Simulation summary

r2SCAN+rVV10 predicts that Al(SH)S (space group Cmc21) has a volume of the conventional unit cell of 277.0 Å³ and a number of formula units Z of 4.
Hartree-Fock+SOC gives ordered MgSe0.6Te0.4 (space group R3m, #160) a volume of the conventional unit cell (hexagonal axes) of 918.6 Å³, a number of atoms in the cell of 30 and a volume per atom of 30.62 Å³.
LDA gives Hg2BiBr (space group R3m) a volume of the conventional unit cell (hexagonal axes) of 422.7 Å³, a number of atoms in the cell of 12 and a volume per atom of 35.22 Å³.
r2SCAN predicts that Ti2ZrO (space group Cmmm, #65) has a volume of the conventional unit cell of 118.4 Å³, a number of atoms in the cell of 8 and a volume per atom of 14.80 Å³.
PET-MAD-S 1.6 (machine-learned potential) predicts that ordered Nb1.5Ta1.5Al (space group Pmm2, #25) has a volume of the conventional unit cell of 139.7 Å³, a number of atoms in the cell of 8 and a volume per atom of 17.46 Å³.
r2SCAN+rVV10 predicts that MnTa3Se8 (space group Imm2) has a volume of the conventional unit cell of 522.2 Å³, a number of formula units Z of 2 and a volume per atom of 21.76 Å³.
PBE predicts that PbGeC2 (space group P3m1, #156) has a volume of the conventional unit cell (Z = 1) of 61.67 Å³ and a volume per atom of 15.42 Å³.
PBE0 predicts that tetragonal WSi2 has a volume of the conventional unit cell (Z = 2) of 80.04 Å³ and a volume per atom of 13.34 Å³.
r2SCAN gives NiCuSi2 (space group P-4m2) a volume of the conventional unit cell of 157.6 Å³, a number of atoms in the cell of 12 and a volume per atom of 13.13 Å³.
PET-OMat-S (machine-learned potential) gives NbTiSiGe (space group Pmmn, #59) a volume of the conventional unit cell of 128.3 Å³ and a number of formula units Z of 2.
MACE-MPA-0 (machine-learned potential) gives MoAu2 (space group C2/c) a volume of the conventional unit cell (Z = 4) of 202.8 Å³.
r2SCAN+D3(BJ) gives hexagonal GaS a volume of the conventional unit cell (Z = 4) of 172.5 Å³ and a volume per atom of 21.56 Å³.
r2SCAN gives Cu5Rh (space group Cmmm, #65) a volume of the conventional unit cell (Z = 2) of 142.8 Å³.
PBEsol gives ordered Ta0.5Nb0.5 (space group Pm-3m, #221) a volume of the conventional unit cell (2 atoms) of 35.22 Å³.
PBEsol predicts that TaBiCs4Br12 (space group P-3m1, #164) has a volume of the conventional unit cell (Z = 1) of 659.5 Å³.
r2SCAN predicts that CaRu2C2 (space group I4/mmm) has a volume of the conventional unit cell of 142.4 Å³ and a number of atoms in the cell of 10.
r2SCAN+rVV10 predicts that C5H12CdCl3N (space group Cc, #9) has a volume of the conventional unit cell of 918.7 Å³, a number of formula units Z of 4 and a volume per atom of 10.44 Å³.
r2SCAN predicts that LiBC (space group P63/mmc, #194) has a volume of the conventional unit cell of 45.54 Å³, a number of atoms in the cell of 6 and a volume per atom of 7.590 Å³.
PBEsol predicts that BiAlPb2O6 (space group Fm-3m, #225) has a volume of the conventional unit cell of 509.8 Å³ and a number of formula units Z of 4.
r2SCAN+rVV10 gives Na3Se2S (space group P-62m, #189) a volume of the conventional unit cell (Z = 2) of 290.9 Å³ and a volume per atom of 24.24 Å³.
PBE gives ZnMgSSe (space group P3m1, #156) a volume of the conventional unit cell of 96.20 Å³ and a number of formula units Z of 1.
PBE predicts that CdGe2Te3 (space group P-3m1, #164) has a volume of the conventional unit cell of 164.9 Å³ and a number of formula units Z of 1.
SevenNet-l3i5 (machine-learned potential) predicts that Cu3Au-type SnPt3 has a volume of the conventional unit cell of 67.17 Å³ and a number of atoms in the cell of 4.
HSE06 predicts that Pa3LiO8 (space group C2, #5) has a volume of the conventional unit cell (Z = 2) of 305.8 Å³.
rVV10 gives CSi2O6 (space group C2, #5) a volume of the conventional unit cell (Z = 2) of 187.6 Å³.
r2SCAN+SOC predicts that V2MoAl (space group Ama2) has a volume of the conventional unit cell (Z = 4) of 226.5 Å³.
PBEsol gives AlTi2O5 (space group Cmcm, #63) a volume of the conventional unit cell (32 atoms) of 342.9 Å³.
PBEsol gives orthorhombic PtGe a volume of the conventional unit cell (8 atoms) of 129.4 Å³ and a volume per atom of 16.18 Å³.
PBEsol predicts that CsCl-type CsBr (space group Pm-3m) has a volume of the conventional unit cell of 75.93 Å³ and a number of formula units Z of 1.
r2SCAN+rVV10 gives CuAg2TlTe2 (space group P-1, #2) a volume of the conventional unit cell of 299.5 Å³, a number of atoms in the cell of 12 and a volume per atom of 24.96 Å³.
HSE06 gives LuNi2Ge2 (space group Fmmm) a volume of the conventional unit cell (20 atoms) of 310.9 Å³ and a volume per atom of 15.54 Å³.
r2SCAN+U+rVV10 predicts that NaMn2O4H (space group P-1, #2) has a volume of the conventional unit cell (16 atoms) of 159.2 Å³ and a volume per atom of 9.950 Å³.